Formula; Theory; Remark; Allen-Feldman thermal conductivity at 300 K [W/(m K)]; Thermal diffusivity at 300 K [mm²/s]
non-crystalline Si₁₆Sb₂₀Se₆₄; r²SCAN+rVV10; "a learned potential made the glass; this method failed its lab check; its conductivities tend to be low"; 0.143; 0.114
amorphous Si oxynitride with 20% N; r²SCAN+rVV10; "a learned potential made the glass; this method failed its lab check; its conductivities tend to be low"; 0.987; 0.545
non-crystalline 60SnO₂·17.6Ga₂O₃·22.4HfO₂; r²SCAN+rVV10; "a learned potential made the glass; this method failed its lab check; its conductivities tend to be low"; 0.816; 0.327
non-crystalline 62.4SnO₂·30.1GeO₂·7.5In₂O₃; r²SCAN+rVV10; "a learned potential made the glass; this method failed its lab check; its conductivities tend to be low"; 0.719; 0.301